Calculated properties

| Formula | Symmetry | Functional | Result |
|---|---|---|---|
| orthorhombic SrS3 | Aea2 | r2SCAN+rVV10 | vibrational free energy F_vib at T = 50 K 35 meV/atom; vibrational free energy F_vib at T = 100 K 30 meV/atom; vibrational free energy F_vib at T = 200 K 10 meV/atom; vibrational free energy F_vib at T = 298 K -21 meV/atom; vibrational free energy F_vib at T = 600 K -157 meV/atom; vibrational free energy F_vib at T = 1000 K -396 meV/atom |
| SrGeSeO6 | P312 | r2SCAN | vibrational free energy F_vib at T = 50 K 77 meV/atom; vibrational free energy F_vib at T = 100 K 75 meV/atom; vibrational free energy F_vib at T = 200 K 68 meV/atom; vibrational free energy F_vib at T = 298 K 54 meV/atom; vibrational free energy F_vib at T = 600 K -23 meV/atom; vibrational free energy F_vib at T = 1000 K -179 meV/atom |
| triclinic K2SnSe3 | P-1 | r2SCAN+rVV10 | vibrational free energy F_vib at T = 50 K 20 meV/atom; vibrational free energy F_vib at T = 100 K 13 meV/atom; vibrational free energy F_vib at T = 200 K -16 meV/atom; vibrational free energy F_vib at T = 298 K -56 meV/atom; vibrational free energy F_vib at T = 600 K -224 meV/atom; vibrational free energy F_vib at T = 1000 K -505 meV/atom |
| fluorcaphite (SrCa4(PO4)3F) | - | r2SCAN | vibrational free energy F_vib at T = 50 K 81 meV/atom; vibrational free energy F_vib at T = 100 K 79 meV/atom; vibrational free energy F_vib at T = 200 K 70 meV/atom; vibrational free energy F_vib at T = 298 K 54 meV/atom; vibrational free energy F_vib at T = 600 K -27 meV/atom; vibrational free energy F_vib at T = 1000 K -189 meV/atom |
| GeSeS | P21/c | r2SCAN+rVV10 | vibrational free energy F_vib at T = 50 K 36 meV/atom; vibrational free energy F_vib at T = 100 K 31 meV/atom; vibrational free energy F_vib at T = 200 K 12 meV/atom; vibrational free energy F_vib at T = 298 K -18 meV/atom; vibrational free energy F_vib at T = 600 K -150 meV/atom; vibrational free energy F_vib at T = 1000 K -385 meV/atom |
| rhombohedral MgMnSe2 | R3m | r2SCAN+rVV10 | vibrational free energy F_vib at T = 50 K 31 meV/atom; vibrational free energy F_vib at T = 100 K 26 meV/atom; vibrational free energy F_vib at T = 298 K -26 meV/atom; vibrational free energy F_vib at T = 600 K -165 meV/atom; vibrational free energy F_vib at T = 1000 K -409 meV/atom |
| tetragonal TbVO4 | I4_1/amd | r2SCAN | vibrational free energy F_vib at T = 50 K 71 meV/atom; vibrational free energy F_vib at T = 100 K 70 meV/atom; vibrational free energy F_vib at T = 200 K 60 meV/atom; vibrational free energy F_vib at T = 298 K 43 meV/atom; vibrational free energy F_vib at T = 600 K -45 meV/atom; vibrational free energy F_vib at T = 1000 K -215 meV/atom |
| BaSrLaWO6 | P-1 | r2SCAN+U | vibrational free energy F_vib at T = 50 K 49 meV/atom; vibrational free energy F_vib at T = 100 K 46 meV/atom; vibrational free energy F_vib at T = 200 K 32 meV/atom; vibrational free energy F_vib at T = 298 K 8 meV/atom; vibrational free energy F_vib at T = 600 K -103 meV/atom; vibrational free energy F_vib at T = 1000 K -309 meV/atom |
| orthorhombic GaAlO3 | Pna2_1 | r2SCAN | vibrational free energy F_vib at T = 50 K 82 meV/atom; vibrational free energy F_vib at T = 100 K 81 meV/atom; vibrational free energy F_vib at T = 200 K 76 meV/atom; vibrational free energy F_vib at T = 298 K 64 meV/atom; vibrational free energy F_vib at T = 600 K -5 meV/atom; vibrational free energy F_vib at T = 1000 K -149 meV/atom |
| cubic Mg3Ir3Si8 | F-43m | r2SCAN | vibrational free energy F_vib at T = 50 K 46 meV/atom; vibrational free energy F_vib at T = 100 K 44 meV/atom; vibrational free energy F_vib at T = 200 K 32 meV/atom; vibrational free energy F_vib at T = 298 K 10 meV/atom; vibrational free energy F_vib at T = 600 K -96 meV/atom; vibrational free energy F_vib at T = 1000 K -294 meV/atom |
| Cr2ReO6 | P42/mnm | r2SCAN+U | vibrational free energy F_vib at T = 50 K 79 meV/atom; vibrational free energy F_vib at T = 100 K 78 meV/atom; vibrational free energy F_vib at T = 200 K 73 meV/atom; vibrational free energy F_vib at T = 298 K 61 meV/atom; vibrational free energy F_vib at T = 600 K -8 meV/atom; vibrational free energy F_vib at T = 1000 K -154 meV/atom |